We ran r2SCAN on Ti$_{5}$Pt [C2/m] and found that its cell volume is 196.6 Å³ and its number of atoms in the cell is 12.

We ran PBEsol on niobium indium carbide [R$\bar{3}$m] and found that its cell volume V (hexagonal axes, 24 atoms) is 383.0 Å³ and its volume per atom is 15.96 Å³.

We ran r2SCAN on ordered Ba$_{0.25}$Sr$_{0.75}$O [Pm$\bar{3}$m] and found that its volume of the conventional unit cell is 146.5 Å³ and its number of atoms in the cell is 8.

We ran HSE06 on WPt$_{3}$ [R$\bar{3}$m] and found that its unit-cell volume (hexagonal axes, 12 atoms) is 182.6 Å³.